r²SCAN gives SnSb2Te4 [R-3m] a conventional cell volume (hexagonal axes) of 706.6 Å³, a number of formula units Z of 3 and a volume per atom of 33.65 Å³.